DFT results

With r2SCAN, we obtain for Ba4Zn3Ga5 (P-6m2) a ρλ along the worst axis of 444 ×10⁻¹⁶ Ω m² and a charge-current spin polarization Pj of -3 %.

With r2SCAN, we obtain for orthorhombic GaNi4Sc (Cmmm) a ρλ along the worst axis of 13.6 ×10⁻¹⁶ Ω m².

Calculations on monoclinic GaSi2Y2 (C2/m) with r2SCAN yield a ρλ along the worst axis of 36.0 ×10⁻¹⁶ Ω m².

Calculations on rhombohedral ScTeZn (R-3m) with r²SCAN+rVV10 yield a ρλ along the worst axis of 532 ×10⁻¹⁶ Ω m².

Calculations on monoclinic lead manganite (P2/c) with r²SCAN+U+rVV10 yield a ρλ along the worst axis of 113 ×10⁻¹⁶ Ω m² and a charge-current spin polarization Pj of 96 %.

Calculations on hexagonal CuMg3Rh3Zn2 (P-62m) with r2SCAN yield a ρλ along the worst axis of 18.0 ×10⁻¹⁶ Ω m².

With r2SCAN, we obtain for tetragonal BiSbTi4 (I4mm) a ρλ along the worst axis of 131 ×10⁻¹⁶ Ω m² and a charge-current spin polarization Pj of 23 %.

Calculations on MgHfRh2 (P4/mmm) with r2SCAN yield a ρλ along the worst axis of 40.8 ×10⁻¹⁶ Ω m².

With r2SCAN, we obtain for monoclinic Pt3Zn (C2/m) a ρλ along the worst axis of 11.9 ×10⁻¹⁶ Ω m².

Calculations on tetragonal Ge2HfNb2Zr (I4mm) with r2SCAN yield a ρλ along the worst axis of 18.7 ×10⁻¹⁶ Ω m².

Calculations on La3ZrP5 (P63/mcm) with r2SCAN yield a ρλ along the worst axis of 62.9 ×10⁻¹⁶ Ω m².

With r²SCAN+rVV10, we obtain for Y2ZnTe (R-3m) a ρλ along the worst axis of 30.1 ×10⁻¹⁶ Ω m².

Calculations on tetragonal BiIn2Sr (P4/mmm) with r²SCAN+rVV10 yield a ρλ along the worst axis of 15.5 ×10⁻¹⁶ Ω m².

Calculations on orthorhombic PdSi3Sr2 (Fmmm) with r2SCAN yield a ρλ along the worst axis of 63.7 ×10⁻¹⁶ Ω m².

With r2SCAN, we obtain for tetragonal F2RuY2 (I4/mmm) a ρλ along the worst axis of 328 ×10⁻¹⁶ Ω m².

With r2SCAN, we obtain for orthorhombic Ga3Nb12Si (Pmmm) a ρλ along the worst axis of 11.0 ×10⁻¹⁶ Ω m².

Calculations on tetragonal CdCePd6 (P4/mmm) with r2SCAN yield a ρλ along the worst axis of 31.3 ×10⁻¹⁶ Ω m².

Calculations on tetragonal IrMnNi6 (P4/mmm) with r2SCAN yield a ρλ along the worst axis of 9.16 ×10⁻¹⁶ Ω m² and a charge-current spin polarization Pj of 63 %.

With r2SCAN, we obtain for tetragonal Rh4ScZn8 (I4/mmm) a ρλ along the worst axis of 23.8 ×10⁻¹⁶ Ω m².

With r2SCAN, we obtain for orthorhombic AuIn4Sr (Pmma) a ρλ along the worst axis of 18.9 ×10⁻¹⁶ Ω m².

With r2SCAN, we obtain for orthorhombic Au5Cu6Ge (Immm) a ρλ along the worst axis of 15.9 ×10⁻¹⁶ Ω m².

With r2SCAN, we obtain for tetragonal GaPtRh4Zn2 (P4/mmm) a ρλ along the worst axis of 10.3 ×10⁻¹⁶ Ω m².

Calculations on orthorhombic Ca6Ge2Sn (Immm) with r2SCAN yield a ρλ along the worst axis of 172 ×10⁻¹⁶ Ω m² and a charge-current spin polarization Pj of -4 %.

With r2SCAN, we obtain for Ba3NiZn2 (Pnma) a ρλ along the worst axis of 59.0 ×10⁻¹⁶ Ω m².